Calculated properties

formula	symmetry	system	method	remark	result
EuCuIn4	No. 63	(001) surface plane, outermost layer half a plane of In, subsurface In and EuCuIn	r2SCAN	-	In surface-atom displacement along the outward normal, referenced to the slab center -0.31 Å
Mn5PdS8	No. 216	-	r2SCAN	metallic, and in good metals electrons carry most of the heat	B/G ratio 3.61; compressional wave velocity 5.04 km/s; sound velocity vT (shear mode) 2.27 km/s; average acoustic velocity 2.56 km/s; ΘD 289 K; minimum lattice thermal conductivity κ_min 0.77 W/(m·K)
CaSn2O5	No. 2	(001) surface plane, outermost layer O, subsurface Sn, from the bulk band edges	r2SCAN	-	surface ionization potential 7.93 eV
Mn5GaAl4	No. 123	-	r2SCAN+SOC	-	theoretical E_gap 0.00 eV
SiGe	No. 38	+4.5% [100]/[001] shear strain	PET-MAD-S 1.6 (machine-learned potential)	-	lowest zone-centre optic mode frequency (negative when imaginary) 78.29 cm-1
AgMnInTe3	No. 8	-	HSE06	-	high-frequency relative permittivity 7.56; optical index n 2.75; birefringence magnitude 0.027; reflectivity below the band gap 0.218; electronic part of the polarisability (αel) 32.0 Å³ per formula unit
FrPdO2	Cmcm	-	r2SCAN	-	lowest zone-centre optic mode frequency (negative when imaginary) 41.82 cm-1
Re2C	No. 194	(0001) surface plane	r2SCAN+rVV10	-	vacuum work function 5.84 eV
Mg4TaPd5	No. 123	-	r2SCAN	metallic, and in good metals electrons carry most of the heat	B/G ratio 2.19; compressional wave velocity 4.75 km/s; sound velocity vT (shear mode) 2.53 km/s; average acoustic velocity 2.83 km/s; ΘD 336 K; minimum lattice thermal conductivity κ_min 0.87 W/(m·K)
Ca2Ni3O8	No. 12	element: O, site: O2	BSE on r2SCAN	-	Bethe-Salpeter exciton binding energy Eb of the first O 1s absorption peak 1.3 eV; linear dichroism in O K-edge XAS 6.07 Mb
Li4PbCrO6	C2	-	r2SCAN shifted to the HSE06 gap	-	refractive index at 589 nm at 5° to the c axis 2.02; refractive index at 589 nm for light polarized at 31° to a 2.19; refractive index at 589 nm in a direction 22° from the b axis 2.37
VSn3S5Se3	No. 8	-	SevenNet-0 (machine-learned potential)	without LO-TO splitting	highest Γ-point phonon frequency 266 cm-1
KC6	No. 191	-	r2SCAN	-	density 2.17 g/cc; energy above the convex hull of competing phases 8 meV/atom; E_coh 6.69 eV/atom; total density of states (TDOS) at EF 0.24 per eV per atom
Ibam SiSe2(100) on Pnma SrZnO2(001)	-	-	r2SCAN+rVV10	-	interface separation energy 0.29 J m⁻²; shortest nearest-neighbor distance across the interface 2.80 Å; dipole-induced potential shift at the interface 0.04 eV
Ni6PtSb	No. 187	-	r2SCAN	-	Ni 3d PDOS per atom integrated over occupied states 8.9; EF-referenced center of mass of the occupied Ni 3d partial DOS -2.01 eV; Pt 5d PDOS per atom integrated over occupied states 9.0; EF-referenced center of mass of the occupied Pt 5d partial DOS -3.83 eV; Sb 5s PDOS per atom integrated over occupied states 1.6; EF-referenced center of mass of the occupied Sb 5s partial DOS -11.02 eV
AlNbO3	No. 187	-	r2SCAN	-	density 5.50 g/cc; energy above the convex hull of competing phases 0 meV/atom; E_coh 6.66 eV/atom
YCu6Si2	No. 123	spin-orbit: if heavy	phonons alone in r2SCAN, at 300 K	-	intrinsic (phonon-limited) resistivity ρe-ph at T = 300 K (r²SCAN plus SOC correction, if any) 10.56 μΩ cm; electron λ_mfp (300 K, r2SCAN, any SOC correction applied) 11.3 nm
Zr3SeS	Cmcm	-	LDA	-	theoretical E_gap 0.00 eV
CoAg3Al4	No. 21	-	EAM (force field)	doubtful: it relaxed to a cell whose proportions differ from the given one's by over 8%	bulk modulus B0 123 GPa
Ag7ZnF12	R-3	-	r2SCAN	-	principal EFG component Vzz at the Zn site 0.53 ×10²¹ V/m²; EFG asymmetry parameter η at the Zn site 0.00; Zn NQCC (absolute value) 1.57 MHz; highest-frequency Zn NQR line 0.472 MHz
ferroelectric LiNbO3	-	Nb interstitial	HSE06	further charges may be stable	full width at half maximum of the emission band at 300 K for hole capture at charge +4 0.68 eV
Ba4Pt5P5	No. 63	-	r2SCAN	-	Drude plasma energy ħΩ_p 3.04 eV; root-mean-square Fermi velocity 4.77 ×10⁵ m/s; figure of merit ρ0λ 27.7 ×10⁻¹⁶ Ω m²; ωp,min 2.05 eV; ωp,max 4.07 eV; resistivity × MFP along the best axis 16.0 ×10⁻¹⁶ Ω m²
MgAg14Al	No. 38	-	r2SCAN	-	avg. Bader vol. (Mg) 6.0 Å^3; avg. Bader vol. (Ag) 18.2 Å^3; avg. Bader vol. (Al) 14.5 Å^3
CaAg2Se2	No. 164	-	r2SCAN shifted to the HSE06 gap	-	n(0) 2.63; high-frequency relative permittivity 6.92; refractive index at a wavelength of 589 nm 2.84; static electronic birefringence 0.110; double refraction for 589 nm light 0.162; photon energy hν at the 1 per micron onset of direct absorption 1.57 eV
Cu4HfS4	No. 121	-	r2SCAN	-	mean polar LO phonon energy 28 meV
MnFe2PdCo2	No. 99	-	PBEsol+DMFT	-	largest persistent d-electron local moment in the paramagnet 3.616 μB; largest instantaneous d-electron local moment 3.760 μB
Sc2Ni3Zn2	No. 166	-	r2SCAN	-	principal EFG component Vzz at the Sc site 3.80 ×10²¹ V/m²; EFG asymmetry parameter η at the Sc site 0.00; Sc NQCC (absolute value) 20.2 MHz; highest-frequency Sc NQR line 4.33 MHz; principal EFG component Vzz at the Zn site -4.98 ×10²¹ V/m²; EFG asymmetry parameter η at the Zn site 0.00
Mg2CdSe3	Cc	Co on Mg's site, site 4a at 0 0.08 0, in the growth that favours it most	r2SCAN+rVV10 with HSE06 band edges	-	formation energy in the +2 charge state with the Fermi level at the valence band maximum 0.16 eV; formation energy in the +1 charge state with the Fermi level at the valence band maximum -0.11 eV; formation energy in the 0 charge state with the Fermi level at the valence band maximum 0.23 eV; formation energy in the -1 charge state with the Fermi level at the valence band maximum 3.03 eV
Zn2TeSe	No. 115	-	r2SCAN+rVV10	-	distance to the convex hull 25 meV/atom; E_coh 2.80 eV/atom; density 5.56 g/cc; formation energy E_f calculated with spin–orbit coupling (SOC) -0.651 eV/atom
TiMnAl2	No. 123	-	r2SCAN	-	atomic volume 14.9 A^3/atom
Cu3N	Pm-3m	+2.25% biaxial strain in the (001) plane, other dimensions held	PET-OMat-S (machine-learned potential)	-	lowest zone-centre optic mode frequency (negative when imaginary) 92.95 cm-1
NaCe3GeS7	No. 173	-	r2SCAN	-	pressure derivative of the band gap -18.2 meV/GPa; theoretical V(dE_g/dV) 1.15 eV; theoretical V(∂Eg^dir/∂V) 1.16 eV; fractional change in magnetic moment per fractional change in volume 0.10; bulk modulus B 63.2 GPa